formula & symmetry & case & method & remark & result \\
\hline
orthorhombic BeGeN₂ & Pna2₁, orthorhombic & antisite Ge on the N sublattice, 4a site at (0.09, 0.63, 0.39) & HSE06 & further charges may be stable & transition level above valence band (0/-1) 2.97 eV; transition level below conduction band (0/-1) 2.06 eV \\
triclinic Na₂AgTlBr₅Cl & P1, triclinic & - & PET-OMat-S (machine-learned potential) & - & volume 30.1 Å³ per atom \\
La5MgAl4 & P4/mmm & - & r2SCAN & - & unscreened plasma energy of free electrons 2.43 eV; least unscreened plasma energy over polarisations 1.85 eV; lowest plasmon 11.73 eV; plasmonic quality −ε1/ε2 at 633 nm 0.17; sunlight absorbed by an opaque piece 38 %; daylight through a 10 nm film 19 % \\
trigonal IrTlPbH₆ & P3m1, trigonal & - & r2SCAN & - & energy above hull 0.0 meV/atom; cohesive energy 2.90 eV/atom; density 8.46 g/cm³; formation energy with spin-orbit coupling 0.033 eV/atom \\
monoclinic KHgCoCl₅ & C2/c, monoclinic & - & r²SCAN+U+rVV10 & - & sizes of spin moments (with spin-orbit coupling, Co) 2.58 μB \\
K2SiN2 & I4/mmm & - & HSE06 & - & calculated band gap 1.85 eV \\
tetragonal Mg₅PtZn₄ & P4/mmm, tetragonal & - & r2SCAN & - & permittivity at 633 nm (ε1) -28; permittivity at 633 nm (ε2) 13 \\
Rb6Sn3Cl14 & P3 & - & r²SCAN+rVV10 & - & energy above hull 90 meV/atom; cohesive energy 3.23 eV/atom; density 2.76 g/cm³; formation energy with spin-orbit coupling -1.762 eV/atom \\
NbSeF2 & Cmmm & - & r²SCAN+rVV10 & - & volume 15.3 Å³ per atom \\
orthorhombic Rb₂S₅ & P2₁2₁2₁, orthorhombic & - & r²SCAN+rVV10 and r²SCAN & signs depend on the cell's orientation & piezoelectric stress coefficient (e14) 0.05 C/m²; piezoelectric stress coefficient (e25) -0.08 C/m²; piezoelectric stress coefficient (e36) 0.00 C/m² \\
monoclinic InGaSbAs & Pm, monoclinic & - & PBEsol & - & calculated band gap 0.00 eV \\
MgCoO2 & P21/m & - & r²SCAN+U+rVV10 & - & net magnetic moment 0.00 μB per atom \\
monoclinic Co₅Ni₅Pt₂ & C2/m, monoclinic & - & r2SCAN & - & nearest neighbours (Co–Ni) 2.42 Å; nearest neighbours (Ni–Ni) 2.44 Å; nearest neighbours (Co–Co) 2.46 Å; nearest neighbours (Ni–Pt) 2.50 Å \\
rhombohedral BiAlO₃ & R3̄c, rhombohedral & - & r2SCAN & - & mean Bader charge (Bi) 1.98 e; mean Bader charge (Al) 2.60 e; mean Bader charge (O) -1.53 e \\
tetragonal ZrNi₂Si₂ & I4/mmm, tetragonal & - & r2SCAN & - & rms displacement along one axis at 0 K (Zr) 0.036 Å; rms displacement along one axis at 0 K (Ni) 0.040 Å; rms displacement along one axis at 0 K (Si) 0.045 Å \\
tetragonal K₂Zn₃Po₄ & P4̄m2, tetragonal & treated as non-magnetic & r2SCAN & - & volume 33.8 Å³ per atom \\
Ni₃Nb₂ amorphous alloy & - & - & r2SCAN & a learned potential made the glass; not converged & thermopower at 300 K -0.4 μV/K \\
monoclinic Y₂Ag₂In₃ & C2/m, monoclinic & - & r2SCAN & - & field gradient Vzz (Y) 1.70 ×10²¹ V/m²; field gradient's asymmetry (Y) 0.09; field gradient Vzz (Ag) 3.62 ×10²¹ V/m²; field gradient's asymmetry (Ag) 0.93 \\
monoclinic Rb₂CaSn₂Se₄ & C2/m, monoclinic & - & r²SCAN+rVV10 & - & hole mass (along b) 0.28 m_e; hole mass (at 6° from a) 0.85 m_e; hole mass (at 6° from the normal to the ab plane) 9.1 m_e \\
RbMnBr3 & P63/mmc & - & r²SCAN+U+rVV10 & - & field gradient Vzz (Rb) 1.37 ×10²¹ V/m²; field gradient's asymmetry (Rb) 0.00; quadrupole coupling size (Rb) 4.41 MHz; highest NQR line (Rb) 2.20 MHz; field gradient Vzz (Mn) -0.28 ×10²¹ V/m²; field gradient's asymmetry (Mn) 0.03 \\
ZrO₂(111) (Fm3̄m) on SrGd₂O₄(100) (Pnma) & - & - & r²SCAN+rVV10 & - & work of separation 1.22 J/m²; shortest distance across 2.00 Å; interface dipole 1.87 eV \\
Ag₂MoO₄(111) (Fd3̄m) on SrGa₂Te₄(110) (Cccm), lattice match 2 & - & - & r²SCAN+rVV10 & - & work of separation 1.29 J/m²; shortest distance across 1.92 Å; interface dipole 1.23 eV \\
tetragonal La₄AmN₅ & I4, tetragonal & - & r2SCAN & - & electrons per atom (filled shells, Am 5f) 6.2; band centre from the Fermi level (filled shells, Am 5f) -0.89 eV; electrons per atom (filled shells, N 2p) 4.0; band centre from the Fermi level (filled shells, N 2p) -2.01 eV \\
Ba2Y2O5 & C2/m & -4.5% uniaxial strain along [100] & PBEsol & - & energy relative to the unstrained cell 13.33 meV/atom; uniaxial stress, positive in tension -5.560 GPa \\
tetragonal Mg₄Pt₃Au & P4/mmm, tetragonal & - & r2SCAN & - & shear modulus 55.3 GPa; Young's modulus 144 GPa; Poisson ratio 0.30; density 11.5 g/cm³; hydrostatic bulk modulus 123 GPa; universal anisotropy index 0.97 \\
orthorhombic Y₅PdSb₂ & Pnma, orthorhombic & - & r²SCAN+rVV10 & - & quadrupole coupling size (Sb) 74.5 MHz; highest NQR line (Sb) 20.2 MHz \\
rock salt PuSb & - & - & HSE12 & - & calculated band gap 0.00 eV \\
orthorhombic Ti₄Ir₃Zn & Fmmm, orthorhombic & - & r2SCAN & - & volume 14.9 Å³ per atom \\
Ba2MgIrO6 & Fm-3m & - & r2SCAN & - & electron density of states mass 1.2 m_e; effective density of conduction states at 300 K 3.4e+19 per cm³; distance to the next conduction band of its spin 0.47 eV; hole mass 2.6 m_e; hole density of states mass 3.2 m_e; effective density of valence states at 300 K 1.4e+20 per cm³ \\
Li3VO4 & Pmn21 & - & r2SCAN & - & formation energy -2.55 eV per atom \\
SrTiPt2Al & I-4m2 & neutral Sr vacancy, 25-atom cell & r2SCAN & - & density of states within about 0.4 eV of the Fermi level 0.866 states/eV per atom \\
double perovskite LiLa₂NbO₆ & - & - & r2SCAN & - & lattice thermal conductivity in its best direction at 300 K by the Boltzmann equation in r2SCAN 2.27 W/(m K) \\